{"formula": "LuYO₃", "sg": "P3m1", "xc": "GGA-PBE", "unit cell volume [Å³]": 66.12, "number of formula units Z": 1, "volume per atom [Å³]": 13.22}
{"formula": "ZrPt₆Si₆", "sg": "P6/mmm", "xc": "r²SCAN", "cell volume V (Z = 1) [Å³]": 202.2, "volume per atom [Å³]": 15.56}
{"formula": "HgSb₂S₂Cl₂", "sg": "C2/m", "xc": "r²SCAN", "conventional cell volume [Å³]": 400.5, "number of formula units Z": 2}
{"formula": "CsCu2VTe4", "sg": "Ama2", "xc": "r²SCAN", "volume of the unit cell (Z = 4) [Å³]": 1032, "volume per atom [Å³]": 32.24}
{"formula": "TaNb2N3", "sg": "Amm2", "xc": "PET-OMAD-S (machine-learned potential)", "unit-cell volume (Z = 2) [Å³]": 127.9, "volume per atom [Å³]": 10.66}
{"formula": "Au₄NiGa", "sg": "Cmmm", "xc": "r²SCAN", "cell volume (12 atoms) [Å³]": 190.3, "volume per atom [Å³]": 15.86}
{"formula": "SrSiAs₂", "sg": "I4̄2d", "xc": "HSE", "unit cell volume [Å³]": 406.4, "number of atoms in the cell": 16}
{"formula": "osarsite (OsAsS)", "sg": "P21/c", "xc": "LDA", "unit cell volume (12 atoms) [Å³]": 190.0}
{"formula": "Ti2IrTe6", "sg": "C2/m", "xc": "r2SCAN+rVV10", "volume of the conventional unit cell [Å³]": 488.0, "number of formula units Z": 2}
{"formula": "Mn2PN3", "sg": "P1", "xc": "r2SCAN+rVV10", "unit-cell volume (18 atoms) [Å³]": 192.8}
{"formula": "Mn₂CoO₃", "sg": "Immm", "xc": "GGA-PBEsol", "unit-cell volume (Z = 2) [Å³]": 116.3}
{"formula": "Cu₂ZnCl₄", "sg": "P4̄2m", "xc": "r2SCAN+SOC", "conventional cell volume (Z = 1) [Å³]": 150.2}
{"formula": "ordered Ta₀.₇₅Nb₀.₂₅Ge", "sg": "Pmmm", "xc": "GGA-PBEsol", "volume of the conventional unit cell (8 atoms) [Å³]": 143.3}
{"formula": "Na₃Cd₃ReO₈", "sg": "R3̄m", "xc": "r²SCAN", "conventional cell volume (hexagonal axes) [Å³]": 617.4, "number of formula units Z": 3, "volume per atom [Å³]": 13.72}
{"formula": "B2 GdCu", "xc": "PET-OMat-S (machine-learned potential)", "unit cell volume (2 atoms) [Å³]": 43.08, "volume per atom [Å³]": 21.54}
{"formula": "YHBrI", "sg": "P-3m1", "xc": "r2SCAN+rVV10", "conventional cell volume [Å³]": 194.3, "number of formula units Z": 2}